Computed values

tetragonal CsIr<sub>2</sub>Sb<sub>2</sub> (I4/mmm, tetragonal) | r2SCAN | unit cell volume (10 atoms): 280.6 Å³
Ba2SrCaS4 (P2/m) | PET-OMAD-S (machine-learned potential) | unit cell volume: 224.4 Å³ | number of atoms in the cell: 8
tetragonal BaAu<sub>5</sub>Zn (I-4m2, tetragonal) | HSE12s+SOC | unit cell volume (14 atoms): 288.7 Å³
VSi2C3 (P3m1) | SevenNet-l3i5 (machine-learned potential) | unit cell volume: 129.6 Å³ | number of formula units Z: 2 | volume per atom: 10.80 Å³
Ca5Tb4Ge10 (Cmmm) | r2SCAN | unit cell volume: 891.1 Å³ | number of formula units Z: 2
tetragonal Cs<sub>2</sub>SrSnBr<sub>6</sub> (I4/m, tetragonal) | r2SCAN+rVV10 | unit cell volume: 781.6 Å³ | number of formula units Z: 2 | volume per atom: 39.08 Å³
orthorhombic Cs<sub>2</sub>Pb<sub>2</sub>H<sub>3</sub>Br<sub>3</sub> (Pmm2, orthorhombic) | SevenNet-l3i5 (machine-learned potential) (remark: doubtful: it relaxed to a cell whose proportions differ from the given one's by over 8%) | unit cell volume: 377.6 Å³ | number of atoms in the cell: 10
Y2NpRu3 (P63/mmc) | r2SCAN | unit cell volume: 232.1 Å³ | number of atoms in the cell: 12
orthorhombic TiTe (Pnma, orthorhombic) | r2SCAN | unit cell volume (Z = 4): 179.8 Å³
monoclinic Pb<sub>4</sub>P<sub>2</sub>IBr (P2/m, monoclinic) | r2SCAN | unit cell volume: 246.7 Å³ | number of atoms in the cell: 8 | volume per atom: 30.83 Å³
orthorhombic Cu<sub>2</sub>Ti (Cmcm, orthorhombic) | r2SCAN+SOC | unit cell volume (Z = 4): 156.7 Å³ | volume per atom: 13.06 Å³
monoclinic Hf<sub>2</sub>TiN<sub>3</sub> (P2/m, monoclinic) | PW91 | unit cell volume: 134.5 Å³ | number of atoms in the cell: 12 | volume per atom: 11.21 Å³